First-principles data

Task: estimate the r2SCAN result for RbGeSi2As3 (space group Cmc21).
Answer: conventional cell volume 754.3 Å³, number of atoms in the cell 28 and volume per atom 26.94 Å³

Q: What does PBE+D3(BJ) give for trigonal ordered Hf0.5Ti0.5S2 (space group P-3m1)?
A: The conventional cell volume is 119.1 Å³ and the number of atoms in the cell is 6.